DFT results

Task: estimate the r2SCAN result for HfNi4Li (F-43m).
Answer: average DOS within approximately ±0.2 eV of the Fermi level 0.808 states/eV per atom, G_VRH 80.02 GPa, VRH Young's modulus 207.1 GPa, elastic stiffness constant C11 253.4 GPa, elastic stiffness constant C12 125.1 GPa and elastic stiffness constant C44 92.80 GPa

Task: estimate the HISS result for HfZrSbP (P-6m2) (at the lattice parameters of HfZrAsP).
Answer: average DOS within approximately ±0.2 eV of the Fermi level 0.169 states/eV per atom